Calculated properties

NiPdTe6 (R-3) / r2SCAN+rVV10 / Im ε_inter at ħω = 3 eV 10 / Im ε_inter at ħω = 5 eV 3.2
ZnBeS2 (R3m) / DFT-r2SCAN / average LO phonon energy 56 meV
α-quartz silica (P3221, #154), carbon-phosphorus pair (CO–PSi) / DFT-r2SCAN / association energy (energy cost of separating the pair) for C(O)′ + P(Si)^• -> (C(O)-P(Si))^× 2.52 eV
CdS(111)B [F-43m] on Al2O3(0001) [R-3c], lattice match 2 / r2SCAN+rVV10 / work of separation per unit area 1.10 J/m^2 / closest atomic contact across the interface 2.19 Å / potential step due to the interface dipole -0.723 eV
strontium zinc oxysulfide (P63mc, #186), at 300 K / DFT-r2SCAN / lattice thermal conductivity κL 5.8 W/m·K / lattice thermal conductivity without isotope scattering 5.9 W/m·K / lattice thermal conductivity at a crystallite size of 100 nm 3.8 W/m·K / lattice thermal diffusivity (D_lat) 3.0 mm²/s / volumetric heat capacity at constant volume 1.91 MJ/(m³ K) / Cv-weighted anharmonic phonon linewidth as % of frequency 1.9
Fe2Mn2BSbAs (P4/m, #83) / DFT-r2SCAN / magnetic moment 1.50 Bohr magnetons per atom
Zn6Ba3Si4TeO20 (C2/m, #12), (010) face, top layer half a layer of O, then Si2O4, from the bulk band edges / DFT-r2SCAN / VBM depth below vacuum 7.03 eV
PbV2O7 (lead vanadium oxide) (C2, #5) / r2SCAN+U / ΔHf -1.91 eV/atom
BaBO3 (P1, #1), at 1.5 GPa / DFT-PBEsol / lowest q = 0 optical phonon frequency ν_opt (minus sign if imaginary) 51.63 1/cm / mean high-frequency relative permittivity 3.062 / polarization-averaged long-wavelength refractive index 1.750
Rh5PtGa6 intermetallic (Immm, #71) / DFT-r2SCAN / bare plasma frequency ωpl 5.71 eV / rms Fermi velocity ⟨v_F²⟩^(1/2) 7.82 ×10⁵ m/s / product of resistivity and mean free path 12.4 ×10⁻¹⁶ Ω m² / minimum plasma frequency 4.60 eV / plasma frequency along the direction where it is highest 7.37 eV / ρ0λ along the best axis 7.31 ×10⁻¹⁶ Ω m²
Y5CuS4 (yttrium copper sulfide) (C2/m, #12) / DFT-r2SCAN / compression modulus 86 GPa
Ba6RhP2I3 (C2/m) / r2SCAN+rVV10 shifted to the HSE06 gap / refractive index (589 nm, nearly ⊥ ab plane) 3.32 / n (λ = 589 nm, E at 4° to a) 3.57 / refractive index along the b axis at 589 nm 3.58
CrOF (P21/c) / r2SCAN+U / separation of the two highest valence bands in the VBM spin channel 0.40 eV
YMgRh4Sb2 (yttrium magnesium rhodium antimonide) (R-3m, #166), 121Sb Mössbauer spectrum / DFT-r2SCAN / isomer shift (IS) at the Sb site relative to InSb 2.85 mm/s / quadrupolar coupling constant at the Sb nucleus -5.52 mm/s / antimony electric field gradient (Vzz) 12.6 ×10²¹ V/m² / asymmetry parameter of the electric field gradient at Sb 0.00
AlGaAs2O8 (P-1, #2) / DFT-HSE06 / calculated minimum direct band gap 3.61 eV / calculated Eg^SOC 3.61 eV
TcAu2Tl5 intermetallic (P-6, #174) / DFT-r2SCAN / calculated E_gap 0.00 eV
diniobium carbide (P-3m1, #164), -2.4% uniaxial strain along [0001] / DFT-HSE06 / lowest q = 0 optical phonon frequency ν_opt (minus sign if imaginary) 172.6 1/cm
Sr3PaPu2N6 (strontium protactinium plutonium nitride) (C2/m, #12) / DFT-r2SCAN / Js 0.52 T / spin polarization at the Fermi level 100 %
Hf5MnSb2 (hafnium manganese antimonide) (I4/mcm, #140), (100) face / DFT-r2SCAN / γ_surf 1.27 J/m^2
TlBe2MoF8 (thallium beryllium molybdenum fluoride) (R-3, #148) / r2SCAN+U / closest Be–F contact distance 1.48 Å / closest Mo–F contact distance 2.07 Å / closest Tl–F contact distance 2.92 Å
Pd3Te4 (palladium telluride) (R-3m, #166) / r2SCAN+rVV10 / DOS at EF 0.38 per eV per atom
Gd2Ni12P7 (gadolinium nickel phosphide) (P-6, #174), 155Gd Mössbauer spectrum / DFT-r2SCAN / average Mössbauer isomer shift (IS) referenced to a source in a matrix of SmPd3 0.56 mm/s
strontium germanate (P-1, #2), vacancy on the oxygen sublattice (VO), site 2i at 0.04 0.41 0.4 / DD-RSH-CAM (remark: further charges may be stable) / (2+/0) defect level above the top of the valence band 4.10 eV / (2+/0) defect level below the bottom of the conduction band 3.35 eV
MgNiPt4Zn4 intermetallic (P21/m, #11) / DFT-r2SCAN / modulus of rigidity 68 GPa / Young modulus 180 GPa